First-principles data

We ran DFT-r2SCAN on Sc8Ni2Rh (C2/m) and found that its ρλ along the worst axis is 46.4 ×10⁻¹⁶ Ω m².
When Zr5Ga6 (Cmmm) is calculated with DFT-r2SCAN, the shear elastic modulus is 75.8 GPa, the Young's modulus is 188 GPa, the Poisson's ratio (μ) is 0.24, the crystal density is 6.99 g cm⁻³, the inverse volume compressibility is 119 GPa and the universal elastic anisotropy index is 0.82.
When Tl3Te2S4 (C2/c) is calculated with r²SCAN+rVV10, the theoretical energy band gap is 0.00 eV.
When La2Rh2Au3 (C2/m) is calculated with DFT-r2SCAN (remark: metallic, and in good metals electrons carry most of the heat), the Pugh's ratio B/G is 3.70, the speed of longitudinal sound waves is 3.42 km s⁻¹, the shear sound velocity is 1.53 km s⁻¹, the mean sound speed is 1.72 km s⁻¹, the Debye temp. is 185 K and the minimum lattice thermal conductivity is 0.47 W/mK.
When C6H11NO2 (P21/c) is calculated with r²SCAN+rVV10, the minimum hydrogen–oxygen bond distance d_min is 0.98 Å, the minimum hydrogen–nitrogen bond distance d_min is 1.03 Å, the minimum carbon–hydrogen bond distance d_min is 1.09 Å and the minimum carbon–oxygen bond distance d_min is 1.25 Å.
When MgCu2SnTe4 (P-42m) is calculated with DFT-r2SCAN (remark: without LO-TO splitting), the highest Γ-point phonon frequency is 281 cm⁻¹.
We ran DFT-PBEsol on La2CrMoO8 (C2) (ε_[001] = +3%, uniaxial) and found that its volume per atom is 13.4 Å3/atom.
When Ta2W3CN4 (P3m1) is calculated with DFT-HSE06, the theoretical energy band gap is 0.00 eV.